Compound, Symmetry, Case, Theory, Remark, Result
Ta7S12, C2/m, -, r2SCAN+rVV10, the magnetic order is undecided, maximum local magnetic moment 0.44 μB; saturation magnetic polarisation J_s 0.02 T; absolute spin polarisation at the Fermi level 37 %; energy of the lowest non-ferromagnetic order relative to the ferromagnetic state -1 meV per magnetic atom
rhombohedral Pb2SeTe, "R-3m, #166", biaxially strained by +1.5% in the (0001) plane, r²SCAN, -, lowest optical phonon frequency at Γ (imaginary shown as negative) -29.02 cm^-1
monoclinic Na3AlS3, "P2_1/c, #14", -, r2SCAN shifted to the HSE06 gap, -, direct absorption onset at α = 1 μm⁻¹ 4.40 eV; calculated onset–gap separation (E_onset − E_gap) 0.33 eV; direct absorption onset at α = 10 μm⁻¹ 5.10 eV; optical absorption coefficient for vertical transitions at a wavelength of 589 nm 0.00 per μm; ideal solar conversion efficiency of a 0.5 micron thick PV cell without phonon-assisted absorption 0.0 %
rhombohedral K2Zr(BO3)2, "R-3m, #166", Be replacing B, r2SCAN with HSE06 band edges, further charges may be stable, number of unpaired electrons (q = 0) 1; number of unpaired electrons (q = -1) 0.00
tetragonal AgCd2InSe4, "I-42m, #121", F replacing Se, r2SCAN+rVV10 with HSE06 band edges, further charges may be stable, (−1/+1) defect level above the top of the valence band 1.18 eV; (−1/+1) defect level below the bottom of the conduction band 0.02 eV
Ba3Ac2UAs6, C2/m, -, r2SCAN+rVV10, -, CBM effective mass 29.00 m_0
tetragonal Zr2AuIn, "I4/mmm, #139", -, r²SCAN, -, average Bader charge of Zr 1.14 e; average Bader charge of Au -1.66 e; average Bader charge of In -0.62 e
TiFeRuGe, F-43m, -, r²SCAN, -, Pugh's ratio B/G 1.83; longitudinal wave velocity 6.77 km s⁻¹; shear sound velocity 3.81 km s⁻¹; mean sound velocity v_m 4.23 km s⁻¹; θ_D 538 K; minimum lattice contribution to the thermal conductivity 1.5 W/(m·K)
orthorhombic Ca2Pt3Sn5(102) surface, "Pnma, #62", -, r²SCAN, -, work function Φ 3.59 eV
monoclinic Sn2TeSe6, "C2/m, #12", "Er replacing Te, in the growth regime where the defect forms most readily", r2SCAN+rVV10 with HSE06 band edges, -, formation energy at the VBM for charge state 0 0.92 eV; formation energy at the VBM for charge state -1 0.93 eV
tetragonal Cs2SeI, "I4/mmm, #139", -, r2SCAN+rVV10, -, EFG V_zz (Cs) -4.26 ×10²¹ V/m²; asymmetry parameter of the electric field gradient at Cs 0.12; Cs quadrupolar coupling constant C_Q (absolute value) 0.353 MHz; Cs NQR frequency ν_NQR (highest line) 0.076 MHz; EFG V_zz (Se) 63.3 ×10²¹ V/m²; asymmetry parameter of the electric field gradient at Se 0.00
Sc3HfIr2, Pmc21, -, r²SCAN, -, elastic stiffness C11 152 GPa; elastic stiffness C12 100 GPa; elastic stiffness C13 94.7 GPa; elastic stiffness C22 161 GPa; elastic stiffness C23 69.4 GPa; elastic stiffness C33 131 GPa